DFT results

## La3Nb2N6 in I4/mmm
DFT (r2SCAN) results
total magnetic moment: 0.00 μB per formula unit

## CsZr2As3 in #164
DFT (r2SCAN) results
total spin moment per formula unit: 0.00 μB

## Mg5Pd4Fe in #123
DFT (r2SCAN) results
remark: another spin order may be lower
total magnetic moment per formula unit: 2.75 μB

## Fe2Co2PtNi in P-3m1
HISS results
remark: another spin order may be lower
net magnetic moment: 11.09 μB per formula unit

## Rb2PbCoF6 in #12
r²SCAN+U results
total magnetic moment: 0.00 μB/formula unit

## CoNi8CuSn2 in P3m1
HISS results
remark: doubtful: the cell isn't fully relaxed; another spin order may be lower
total spin moment: 6.73 μB/formula unit

## Ba2MgB6O12 in R-3
DFT (r2SCAN) results
total magnetic moment per formula unit: 0.00 μ_B

## Bi3SbTe3 in #160
r²SCAN+D3 results
total spin moment: 0.00 μB per formula unit

## BaSr3O4 in #221
DFT (r2SCAN) results
M_tot: 0.00 μB per formula unit

## NdIrP in #109
TM results
remark: other calculations of this phase find no net moment
magnetic moment: 3.14 μB per formula unit

## MnReIr10 in #12
DFT (LDA) results
remark: another spin order may be lower
total spin moment: 2.07 μB per formula unit

## LiGaSiO4 in #82
DFT (PBE) results
net moment: 0.00 μB/formula unit